Calculated properties

orthorhombic Y$_{2}$PtSe (space group Cmcm, No. 63) by DFT-r2SCAN → energy above hull 22 meV/atom, cohesive energy 5.80 eV/atom, states at Fermi level 0.64 per eV per atom, unenhanced Sommerfeld coefficient 6.04 mJ/(mol K²), density 8.03 g/cm³, formation energy with spin-orbit coupling -1.680 eV/atom
HfV2N2 (space group Immm), on the lattice of HfTi2N2 by PBEsol+DMFT → electronic heat capacity coefficient γ 12.655 mJ/(mol K²)
NbCrRu (space group Amm2) by DFT-r2SCAN → energy above hull 168 meV/atom, cohesive energy 5.44 eV/atom, states at Fermi level 0.91 per eV per atom, unenhanced Sommerfeld coefficient 6.45 mJ/(mol K²), density 9.22 g/cm³
tetragonal TaPd (space group P4/nmm, No. 129) by DFT-r2SCAN → specific heat at 300 K 0.172 J/(g K), electrons part of heat capacity 0.8 J/(mol K)
MgCuGa2 (space group R3m) by DFT-r2SCAN → energy above hull 64 meV/atom, cohesive energy 2.94 eV/atom, states at Fermi level 0.21 per eV per atom, unenhanced Sommerfeld coefficient 2.00 mJ/(mol K²), density 5.56 g/cm³
monoclinic MnZr$_{2}$S$_{4}$ (space group Cm, No. 8) by DFT-r2SCAN → energy above hull 71 meV/atom, cohesive energy 5.36 eV/atom, states at Fermi level 0.24 per eV per atom, unenhanced Sommerfeld coefficient 3.99 mJ/(mol K²), density 4.16 g/cm³
HfRhBi (space group F-43m) by DFT-PBEsol → lowest optical phonon at the zone centre (negative if imaginary) 137.6 cm⁻¹, mean linear thermal expansion coefficient at 300 K 7.677 10⁻⁶/K, mean Grüneisen parameter at 300 K 1.727, heat capacity at constant pressure at 300 K 72.87 J/(mol K), entropy at 298.15 K 114.09 J/(mol K)
orthorhombic MgVB$_{4}$ (space group Immm, No. 71) by DFT-r2SCAN → energy above hull 41 meV/atom, cohesive energy 5.65 eV/atom, states at Fermi level 0.08 per eV per atom, unenhanced Sommerfeld coefficient 1.20 mJ/(mol K²), density 3.81 g/cm³
orthorhombic ZrAu$_{2}$Zn (space group Pmmn, No. 59) by DFT-r2SCAN → energy above hull 0.0 meV/atom, cohesive energy 4.01 eV/atom, states at Fermi level 0.38 per eV per atom, unenhanced Sommerfeld coefficient 3.56 mJ/(mol K²), density 12.87 g/cm³, formation energy with spin-orbit coupling -0.531 eV/atom
cubic HfNbMn$_{4}$ (space group F-43m, No. 216) by DFT-r2SCAN → energy above hull 38 meV/atom, cohesive energy 4.37 eV/atom, states at Fermi level 0.51 per eV per atom, unenhanced Sommerfeld coefficient 7.20 mJ/(mol K²), density 8.77 g/cm³, formation energy with spin-orbit coupling -0.087 eV/atom
orthorhombic BaLaCuSe$_{3}$ (space group Pnma, No. 62) by r2SCAN+rVV10 → vibrational entropy (50 K) 36.6 J/(mol K), vibrational entropy (100 K) 101.4 J/(mol K), vibrational entropy (200 K) 192.0 J/(mol K), vibrational entropy (298 K) 249.0 J/(mol K), vibrational entropy (600 K) 352.2 J/(mol K), vibrational entropy (1000 K) 427.8 J/(mol K)
orthorhombic Y$_{3}$Co$_{3}$Al$_{4}$ (space group Pnma, No. 62) by DFT-r2SCAN → energy above hull 37 meV/atom, cohesive energy 4.49 eV/atom, states at Fermi level 0.67 per eV per atom, unenhanced Sommerfeld coefficient 15.8 mJ/(mol K²), density 5.10 g/cm³